When zinc-blende HgSe is calculated with r2SCAN with spin–orbit coupling (remark: The undoped crystal's own electrons and holes change the coefficient by 10 μV/K or more up to 10¹⁹ per cm³ at 300 K, up to 10²⁰ at 600 K and up to 10²⁰ at 900 K, and the second set's often at heavier doping and lower temperature too. Those values, of which some even have their sign reversed, hang on the overlap, and on giving electrons and holes the same relaxation time. r2SCAN can close a real gap. HSE06 gives these bands no gap), the undoped electrical conductivity over relaxation time at room temperature is 0.88 ×10¹⁸ per Ω m s, the undoped electrical conductivity over relaxation time at 600 K is 2.3 ×10¹⁸ per Ω m s and the undoped electrical conductivity over relaxation time at 900 K is 4.1 ×10¹⁸ per Ω m s.
We ran r²SCAN on Li1 O24 P6 Sb1 Sn3 (R3, rhombohedral) and found that its number of 5s electrons per tin atom in filled states is 0.6, its band center ε_5s − E_VBM of occupied Sn states is -8.11 eV, its number of 5p electrons per tin atom in filled states is 0.9, its band center ε_5p − E_VBM of occupied Sn states is -5.49 eV, its number of 5s electrons per antimony atom in filled states is 0.7 and its band center ε_5s − E_VBM of occupied Sb states is -10.00 eV.